[r2SCAN] LiCu2GaS4 (space group I-4): least plasma energy over polarisations = 2.68 eV, ratio of the second-greatest to the greatest of the three principal plasma energies = 0.87, share of sunlight that a flat surface absorbs = 64 %, transmittance of daylight through a film 200 nm thick = 13 %, plasmonic quality −ε1/ε2 at 555 nm = 0.00, reflectance at 555 nm = 6 %